| Formula | Symmetry | System | Method | Remark | Result | experimental value |
|---|---|---|---|---|---|---|
| Ba2MgB6O12 | R-3, rhombohedral | (01-15) surface plane, terminated by 2 O over O, from the bulk band edges | r²SCAN | - | surface electron affinity (EA) 0.73 eV | - |
| BaPbSn2O6 | Pmm2, orthorhombic | -4.5% (010) biaxial strain, out-of-plane dimension fixed | r²SCAN | - | energy relative to the unstrained structure 79.88 meV/atom; ⟨σ∥⟩ (tension positive) -22.47 GPa | - |
| NaLiHg2I6 | Cm | - | PET-OMat-S (machine-learned potential) | - | atomic volume 40.4 Å^3/atom | - |
| Cs4Zn2SnSi | Amm2, orthorhombic | - | PET-OMat-S (machine-learned potential) | without LO-TO splitting | highest phonon wavenumber at q = 0 (without LO–TO splitting) 313 cm⁻¹ | - |
| WMo3Te2Se6 | P-6m2, hexagonal | for T = 600 K | r2SCAN+rVV10 | - | lattice thermal conductivity κL 14 W/m·K; isotopically pure lattice thermal conductivity 14 W/m·K; lattice thermal conductivity at a grain size of 100 nm 8.1 W/m·K; lattice component of thermal diffusivity 7.4 mm²/s; heat capacity at constant volume (Cv) 1.86 MJ/(m³ K); Cv-weighted anharmonic phonon linewidth as % of frequency 0.74 | - |
| BaRh3As2 | C2/m | - | r²SCAN | - | elastic tensor component C44 41.5 GPa; elastic tensor component C55 36.2 GPa; elastic tensor component C66 66.9 GPa; elastic tensor component C15 -7.8 GPa; elastic tensor component C25 11.7 GPa; elastic tensor component C35 14.4 GPa | - |
| YNiRu2B | P4/mmm | - | r²SCAN | - | Vzz(Ru) -9.81 ×10²¹ V/m²; ηQ(Ru) 0.83; magnitude of CQ(Ru) 109 MHz; highest Ru NQR frequency 29.7 MHz; Vzz(B) 0.26 ×10²¹ V/m²; ηQ(B) 0.00 | - |
| Y3Mg3CuAuGa | P-6, hexagonal | - | r²SCAN | - | Y 4d PDOS per atom integrated over occupied states 2.3; normalized first moment of the occupied Y 4d projected density of states about EF -1.73 eV; Cu 3d PDOS per atom integrated over occupied states 9.8; normalized first moment of the occupied Cu 3d projected density of states about EF -3.05 eV; Au 5d PDOS per atom integrated over occupied states 9.6; normalized first moment of the occupied Au 5d projected density of states about EF -5.15 eV | - |
| Li2PbSn | F-43m, cubic | - | GGA-PBEsol | doubtful: the cell is unstable against strain in DFT | C11 21.31 GPa; C12 42.61 GPa; C44 3.23 GPa | - |
| F-43m HfPdSn(110) on P42/mnm FeGa3(101) | - | - | r2SCAN+rVV10 with HSE06 band edges | - | Ev(HfPdSn) - Ev(FeGa3) 0.39 eV; Ec(HfPdSn) - Ec(FeGa3) 0.05 eV | - |
| KAg2MnBr6 | P1, triclinic | - | r2SCAN+U+rVV10 | - | mean Mn spin magnetic moment including the spin polarization it induces 4 μB | - |
| baddeleyite-type HfO2 | - | - | PBE0 | - | calculated electronic band gap 6.48 eV | band gap = 5.7 eV (monoclinic) |
| Ag4InBi | F-43m, cubic | Mg-for-In substitution, substitution level 1/4 | r2SCAN+D3(BJ) | doubtful: it includes the strain energy of another functional's geometry | ΔE_sub -0.26 eV | - |
| β-Ga2O3 | C2/m, monoclinic | biaxial ε∥ = -1.2%, (100) plane | PET-OMat-S (machine-learned potential) | - | energy relative to the unstrained structure 2.245 meV/atom; ⟨σ∥⟩ (tension positive) -2.776 GPa | - |
| CdGa2O4 | R3m, rhombohedral | (11-20) surface plane | GGA-PBEsol | - | surface formation energy 0.74 J m-2 | - |
| Ga4SiO8 | C2/m, monoclinic | - | r²SCAN | - | bulk elastic modulus 186 GPa | - |
| Sc6Ni2Au | Immm, orthorhombic | - | r²SCAN | - | Bader volume averaged over Sc sites 14.7 Å3; Bader volume averaged over Ni sites 24.7 Å3; Bader volume averaged over Au sites 38.0 Å3 | - |
| Ba3In(BO3)3 | R-3, rhombohedral | for T = 600 K | r²SCAN | - | phonon frequency below which 50% of the heat is carried for a grain size of 100 nm 47 cm⁻¹; phonon frequency below which 90% of the heat is carried for a grain size of 100 nm 126 cm⁻¹ | - |
| Rb2NbBr4Cl2 | I4/mmm, tetragonal | - | r2SCAN+rVV10 | - | me* (∥ ab) 2.2 mₑ; electron effective mass along c 1.4 mₑ | - |
| L12 Ni3Fe | Pm-3m, cubic | biaxial ε∥ = +2.4%, (001) plane | HSE12s | - | DOS within ~0.2 eV of EF 0.162 states/eV per atom; spin polarisation of the electronic states near the Fermi level 33.54 %; max. atomic spin moment ms 3.679 μB; energy relative to the unstrained structure 6.905 meV/atom; ⟨σ∥⟩ (tension positive) 4.226 GPa | unstrained Ni3Fe (Cu3Au type, Pm-3m): ordered moment = 2.97 μB (for Fe, ordered, neutron diffraction) |
| beta-Si3N4 | - | N interstitial, in the growth regime where the defect forms most readily | r2SCAN with HSE06 band edges | - | formation energy E_f of the defect with charge +3 for a Fermi level at the top of the valence band 5.18 eV; formation energy E_f of the defect with charge +2 for a Fermi level at the top of the valence band 4.68 eV; formation energy E_f of the defect with charge +1 for a Fermi level at the top of the valence band 5.04 eV; formation energy E_f of the defect with charge 0 for a Fermi level at the top of the valence band 6.25 eV; formation energy E_f of the defect with charge -1 for a Fermi level at the top of the valence band 8.44 eV; formation energy E_f of the defect with charge -2 for a Fermi level at the top of the valence band 12.44 eV | - |
| Cu2ZnSiSe4 | Pmn21, orthorhombic | antisite Si on the Zn sublattice | r2SCAN with HSE06 band edges | further charges may be stable | no-phonon line energy for electron trapping by the defect in charge state +1 0.95 eV; reorganisation energy λ for electron capture by a centre of charge +1 0.29 eV; PL peak position for radiative electron capture by the +1 charge state 0.66 eV; emission bandwidth at 300 K for electron capture by a center of charge +1 0.30 eV | - |
| K3Sm3NpS8 | R-3m, rhombohedral | - | r2SCAN+rVV10 shifted to the HSE06 gap | - | long-wavelength limit of the optical refractive index n∞ 2.09; ε_inf 4.38; refractive index n (λ = 589 nm) 2.17; birefringence Δn at long wavelengths 0.150; double refraction for 589 nm light 0.182; reciprocal dispersive power 18 | - |
| Ba2AgSb | R3m, rhombohedral | - | r²SCAN | - | lowest zone-centre optic mode frequency (negative when imaginary) 48.45 cm⁻¹; average κL at 300 K 0.498 W/m·K; κL (⊥ c, 300 K) 0.564 W/m·K; lattice thermal conductivity parallel to c (300 K) 0.367 W/m·K; mean phonon thermal conductivity κph at 300 K, excluding phonon-isotope scattering 0.499 W/m·K | - |